Na3Tm2ScSe6 (C2/m) by r2SCAN => volume 24.2 Å³ per atom
GdInO3 (Pnma), temp. 300 K by r2SCAN => median free path (heat carriers) 2.9 nm, median speed (heat carriers) 2.3 km/s, median lifetime (heat carriers) 1.4 ps
delafossite AgAlO2 (R-3m) by r2SCAN => mean Bader basin volume (Ag) 16.6 Å³, mean Bader basin volume (Al) 3.2 Å³, mean Bader basin volume (O) 12.1 Å³
BeSiP2 (I-42d), Be on Si's site, in the growth that favours it most by r2SCAN with HSE06 band edges (remark: further charges may be stable) => formation energy with Fermi level at valence band top (charge 0) 2.06 eV, formation energy with Fermi level at valence band top (charge -1) 2.36 eV, formation energy with Fermi level at valence band top (charge -2) 3.02 eV
CrWO4 (Cmmm) by r2SCAN+U => effective density of valence states at 300 K 1.7e+20 per cm³, distance to the next valence band of its spin 0.90 eV, distance to the valence top of the other spin 1.53 eV
Mn3SeI7 (P3m1) by r2SCAN+U+rVV10 => volume 32.1 Å³ per atom
Ti3NbAl2 (P-3m1) by r2SCAN => shear modulus 68 GPa, Young's modulus 174 GPa
YPd5Al7 (Imm2) by r2SCAN => permittivity at 633 nm (ε1) -6.5, permittivity at 633 nm (ε2) 17